DFT results

## orthorhombic Al1 Ba2 Mg1 (space group Cmcm)
DFT (r2SCAN) results
EFG tensor eigenvalue V$_{zz}$ for Al: 0.52 ×10²¹ V/m²
magnitude of C$_Q$(Al): 1.86 MHz

## KYTe2 (space group R3m)
BLYP results
calculated smallest valence-to-conduction band gap at the same k-point: 2.119 eV

## tetragonal Ca2 Ga1 O1 Sr1 (space group P4/mmm)
DFT (r2SCAN) results
heat of formation: -1.45 eV/atom

## CoNi2Be3 (space group P-3m1)
DFT (r2SCAN) results
mass per unit volume: 6.57 g/cm3
formation energy ΔE$_{cp}$ relative to the most competing phases: 0 meV/atom
cohesive energy: 4.64 eV/atom
electronic DOS g(E$_F$): 0.25 per eV per atom

## YPd6Sb (space group P4/mmm)
MACE-MPA-0 (machine-learned potential) results
lowest zone-center optical phonon frequency (negative if imaginary): 64.86 1/cm

## ScBC (space group P63/mmc), compare: mixture
DFT (LDA) results
V$_0$ (LDA): 8.51 A^3/atom
LDA-calculated formation enthalpy ΔH$_f$ at 0 K: -0.780 eV/atom

## TiV3Se8 (space group R-3m)
r²SCAN+rVV10 results
heat of formation: -0.95 eV/atom

## Eu4OBr6 (space group P63mc)
r²SCAN+rVV10 shifted to the HSE06 gap results
ordinary-ray index of refraction at a wavelength of 589 nm: 2.00
refractive index for 589 nm light polarised parallel to the c-axis: 2.03

## monoclinic Br8 Li1 Np1 Sn2 (space group P2/m)
r²SCAN+U results
energy above the hull (EAH): 48 meV/atom
mass per unit volume: 4.55 g/cm3

## monoclinic La4 Pd2 Ru1 (space group C2/m)
DFT (r2SCAN) results
EFG tensor eigenvalue V$_{zz}$ for Ru: 6.02 ×10²¹ V/m²
asymmetry parameter of the electric field gradient at Ru: 0.12
magnitude of C$_Q$(Ru): 66.9 MHz
highest pure quadrupole resonance frequency of ruthenium: 20.0 MHz
EFG tensor eigenvalue V$_{zz}$ for Pd: -6.28 ×10²¹ V/m²
asymmetry parameter of the electric field gradient at Pd: 0.90

## cubic Hf$_3$N$_4$ (2 1 1) (space group I$\bar{4}$3d)
DFT (r2SCAN) results
remark: may be polar
surface formation energy: 2.21 J m⁻²

## CdInBr3 (space group Pnma)
r²SCAN+rVV10 shifted to the HSE06 gap results
refractive index extrapolated to infinite wavelength: 2.23
optical permittivity ε$_{opt}$: 4.96
n(589 nm): 2.36
birefringence in the long-wavelength limit: 0.007
589 nm birefringence: 0.027
Abbe number (ν$_d$): 12

## orthorhombic NiGe(001)/cubic ZnS(100) junction
r²SCAN+rVV10 results
shortest nearest-neighbor distance across the interface: 2.42 angstrom
interfacial dipole: 0.0339 eV

## trigonal Mn1 O6 Ti1 W1 (space group P$\bar{3}$1c)
r²SCAN+U results
remark: has imaginary modes; without LO-TO splitting
highest-frequency Γ mode without LO–TO splitting: 787 1/cm

## tetragonal Ga1 Pt2 Sr1 Ti1 (space group I$\bar{4}$m2)
vdW-DF3-opt1 results
electronic density of states near the Fermi level (within about 0.2 eV): 1.012 states/eV per atom

## rhombohedral Pd7 Pt2 Sr3 (space group R$\bar{3}$m)
DFT (r2SCAN) results
imaginary part of the interband dielectric function at 0.5 eV: 41
imaginary part of the interband dielectric function at 0.75 eV: 38
imaginary part of the interband dielectric function at 1 eV: 41
imaginary part of the interband dielectric function at 1.25 eV: 40
imaginary part of the interband dielectric function at 1.5 eV: 26
imaginary part of the interband dielectric function at 2 eV: 21

## CuAgGeS2Te (space group Cm), +3% biaxial strain in the (010) plane, other dimensions held
PET-MAD-S 1.6 (machine-learned potential) results
lowest zone-center optical phonon frequency (negative if imaginary): 42.65 1/cm

## MgHfPt2Sb2 (space group I-42d), holes
HSE06 + spin-orbit coupling results
peak relaxation-time-normalized power factor at 300 K with S at least 100 μV K⁻¹ in absolute value: 2.3 ×10¹⁰ W/(m K² s)
peak relaxation-time-normalized power factor at 600 K with S at least 100 μV K⁻¹ in absolute value: 13 ×10¹⁰ W/(m K² s)
peak relaxation-time-normalized power factor at 900 K with S at least 100 μV K⁻¹ in absolute value: 27 ×10¹⁰ W/(m K² s)

## orthorhombic In1 Y1 Zr2 (space group Cmcm)
DFT (r2SCAN) results
N_4d(E$_F$) of Y in states/(eV·Y atom): 0.74
N_4d(E$_F$) of Zr in states/(eV·Zr atom): 0.71
N_5s(E$_F$) of In in states/(eV·In atom): 0.019
N_5p(E$_F$) of In in states/(eV·In atom): 0.54

## tetragonal Al5 Ir4 Ti1 (1 1 0) (space group P4/mmm), d$_{slab}$ = 8.3 Å
rev-vdW-DF2 results
electron work function: 5.12 eV

## orthorhombic Ag1 C6 F5 (space group Cmcm), mobile electrons
r²SCAN + spin-orbit coupling results
(PF/τ)_max (300 K): 24 ×10¹⁰ W/(m K² s)
(PF/τ)_max (600 K): 37 ×10¹⁰ W/(m K² s)
(PF/τ)_max (900 K): 45 ×10¹⁰ W/(m K² s)

## cubic Laves phase ZrW$_2$
DFT (r2SCAN) results
resistivity ρ at 300 K: 11.0 μΩ cm

## Mo1 Nb1, (110)-cut slab, approximately 9 Å thick, with Ta on the outermost Nb sites
DFT-PBEsol results
electronic density of states near the Fermi level (within about 0.2 eV): 0.932 states/eV per atom

## Nb4AlSiC2 (space group P-6m2), (11-20) surface, 7.8 Å film
DFT (r2SCAN) results
mean nearest-neighbour (NN) spacing: 2.263 angstrom
film thickness t from the outermost nuclear positions: 6.580 angstrom
smallest interatomic separation: 2.056 angstrom